Simulation summary

PBEsol gives ordered NaIn0.5Al0.5Se2 (space group I-4) a density of 3.763 g/cm³, a mean distance to the closest neighbouring atom of 2.539 Å, a lattice parameter a of 6.716 Å, a unit-cell parameter c of 9.855 Å and an avg. NN distance at the Al site (4 neighbors) of 2.390 Å.
r2SCAN gives YNi4Sb2 (space group I4/mcm) a density of 8.44 g/cm³, an energy relative to the most stable decomposition products of 69 meV atom⁻¹, a cohesive energy E_c of 4.40 eV/atom and an electronic density of states at the Fermi level N(E_F) of 0.53 per eV per atom.
PBEsol predicts that Ti6CN2 (space group P-31m) has a density of 4.898 g/cm³, a mean distance to the closest neighbouring atom of 2.075 Å, a lattice parameter a of 5.173 Å, a unit-cell parameter c of 4.787 Å and a mean interatomic distance between titanium and its 3 nearest neighbouring atoms of 2.079 Å.
optB88-vdW predicts that Ba2PdGaSi2 (space group Pmm2) has a density of 5.27 g/cm³, an energy relative to the most stable decomposition products of 30 meV atom⁻¹ and an electronic density of states at the Fermi level N(E_F) of 0.38 per eV per atom.
r2SCAN+rVV10 gives Ba3O2 (space group I4_1md) a density of 4.05 g/cm³, an energy relative to the most stable decomposition products of 85 meV atom⁻¹, a cohesive energy E_c of 4.65 eV/atom and an electronic density of states at the Fermi level N(E_F) of 0.18 per eV per atom.
r2SCAN predicts that Pt5Au4 (space group I4/mmm) has a density of 20.07 g/cm³, an energy relative to the most stable decomposition products of 52 meV atom⁻¹, a cohesive energy E_c of 4.63 eV/atom and an electronic density of states at the Fermi level N(E_F) of 0.63 per eV per atom.
PBEsol gives full-Heusler TiCo2Sn ((110)-plane biaxial strain: +1.5%) a density of 8.576 g/cm³, a mean distance to the closest neighbouring atom of 2.589 Å, a distance from titanium to the closest atom in its first coordination shell of 2.585 Å, a longest Ti bond length in the first coordination shell of 2.646 Å and an ε_⊥ (normal to the (110) plane) of -1.179 %. Measurements on unstrained TiCo2Sn (AlCu2Mn type, Fm-3m) find a density of 8.49 g/cm³ (X-ray density).
r2SCAN gives Li2LaTa2O7 (space group I4/mmm) a density of 7.24 g/cm³, an energy relative to the most stable decomposition products of 53 meV atom⁻¹, a cohesive energy E_c of 6.62 eV/atom and an electronic density of states at the Fermi level N(E_F) of 0.11 per eV per atom.
r2SCAN+rVV10 predicts that AuTaO4 (space group P2_1/c) has a density of 10.57 g/cm³, an energy relative to the most stable decomposition products of 84 meV atom⁻¹ and a cohesive energy E_c of 5.74 eV/atom.
r2SCAN predicts that Si39C41 (space group Pm) has a density of 3.23 g/cm³, an energy relative to the most stable decomposition products of 40 meV atom⁻¹ and a cohesive energy E_c of 6.43 eV/atom.